Calculated properties

Cu2GaAlSe4 in I-4, temperature: 600 K / r2SCAN / lattice thermal conductivity along the a axis 3.0 W/m·K / lattice thermal conductivity κ_l in the b direction 3.0 W/m·K / κ_L,c 3.0 W/m·K
LuCu2O4 in C2/c, at 600 K / r2SCAN / lattice thermal conductivity along the a axis 6.6 W/m·K / lattice thermal conductivity κ_l in the b direction 6.7 W/m·K / κ_L,c 6.8 W/m·K
Ga2Se5 in I4/m, temperature: 300 K / r²SCAN+rVV10 / lattice heat conductivity 3.7 W/m·K / isotopically pure κ_ph 3.7 W/m·K / lattice thermal conductivity at a crystallite size of 100 nm 2.2 W/m·K / lattice thermal diffusivity 2.3 mm²/s / constant-volume heat capacity 1.62 MJ/(m³ K) / heat-capacity-weighted anharmonic linewidth (% of frequency) 2.0
lithium calcium germanate in I-42m, temperature: 300 K / r2SCAN / lattice thermal conductivity along the a axis 8.6 W/m·K / lattice thermal conductivity κ_l in the b direction 8.6 W/m·K / κ_L,c 5.5 W/m·K
alpha-NaMnO2 in C2/m, at 300 K / r²SCAN+U / lattice thermal conductivity along the a axis 8.0 W/m·K / lattice thermal conductivity κ_l in the b direction 29 W/m·K / κ_L,c 6.2 W/m·K
RbCdAuS2 in Pcca, temperature: 300 K / r²SCAN+rVV10 / lattice heat conductivity 0.60 W/m·K / isotopically pure κ_ph 0.61 W/m·K / lattice thermal conductivity at a crystallite size of 100 nm 0.53 W/m·K / lattice thermal diffusivity 0.41 mm²/s / constant-volume heat capacity 1.47 MJ/(m³ K) / heat-capacity-weighted anharmonic linewidth (% of frequency) 4.7
CaSiP2 in P41212, at 300 K / r2SCAN / lattice thermal conductivity along the a axis 2.0 W/m·K / lattice thermal conductivity κ_l in the b direction 2.0 W/m·K / κ_L,c 1.9 W/m·K
Cs3Er2Br9 in R-3c, temperature: 300 K / r²SCAN+rVV10 / lattice heat conductivity 0.31 W/m·K / isotopically pure κ_ph 0.32 W/m·K / lattice thermal conductivity at a crystallite size of 100 nm 0.29 W/m·K / lattice thermal diffusivity 0.28 mm²/s / constant-volume heat capacity 1.14 MJ/(m³ K) / heat-capacity-weighted anharmonic linewidth (% of frequency) 5.4
Mn3B7O13F in R3c, at 300 K / r²SCAN+U / lattice thermal conductivity along the a axis 8.6 W/m·K / lattice thermal conductivity κ_l in the b direction 8.6 W/m·K / κ_L,c 11 W/m·K
ZnSiTeO6 in P-31c, temperature: 600 K / r2SCAN / lattice heat conductivity 3.9 W/m·K / isotopically pure κ_ph 3.9 W/m·K / lattice thermal conductivity at a crystallite size of 100 nm 3.2 W/m·K / lattice thermal diffusivity 1.1 mm²/s / constant-volume heat capacity 3.61 MJ/(m³ K) / heat-capacity-weighted anharmonic linewidth (% of frequency) 2.9
Ta6S in C2/c, at 600 K / r2SCAN (remark: metallic, and in good metals electrons carry most of the heat; the lattice part leaves out scattering by electrons, so may be too high) / lattice heat conductivity 3.4 W/m·K / isotopically pure κ_ph 3.4 W/m·K / lattice thermal conductivity at a crystallite size of 100 nm 2.4 W/m·K / lattice thermal diffusivity 1.4 mm²/s / constant-volume heat capacity 2.33 MJ/(m³ K) / heat-capacity-weighted anharmonic linewidth (% of frequency) 1.3
CdP2 in I4122, at 600 K / r2SCAN / lattice heat conductivity 2.4 W/m·K / isotopically pure κ_ph 2.4 W/m·K / lattice thermal conductivity at a crystallite size of 100 nm 1.6 W/m·K / lattice thermal diffusivity 1.4 mm²/s / constant-volume heat capacity 1.79 MJ/(m³ K) / heat-capacity-weighted anharmonic linewidth (% of frequency) 3.5
In2SnTeO8 in Cmmm, temperature: 600 K / r2SCAN / lattice thermal conductivity along the a axis 12 W/m·K / lattice thermal conductivity κ_l in the b direction 6.2 W/m·K / κ_L,c 12 W/m·K
Fe3B7O13Cl in R3c, at 300 K / r²SCAN+U / lattice heat conductivity 10 W/m·K / isotopically pure κ_ph 10 W/m·K / lattice thermal conductivity at a crystallite size of 100 nm 5.1 W/m·K / lattice thermal diffusivity 4.2 mm²/s / constant-volume heat capacity 2.40 MJ/(m³ K) / heat-capacity-weighted anharmonic linewidth (% of frequency) 0.83
sodium wolframate in Fd-3m, temperature: 300 K / r2SCAN / lattice heat conductivity 2.4 W/m·K / isotopically pure κ_ph 2.5 W/m·K / lattice thermal conductivity at a crystallite size of 100 nm 2.0 W/m·K / lattice thermal diffusivity 1.0 mm²/s / constant-volume heat capacity 2.41 MJ/(m³ K) / heat-capacity-weighted anharmonic linewidth (% of frequency) 3.1
potassium lutetium sulfide in R-3m, temperature: 600 K / r2SCAN / lattice thermal conductivity along the a axis 2.8 W/m·K / lattice thermal conductivity κ_l in the b direction 2.8 W/m·K / κ_L,c 1.4 W/m·K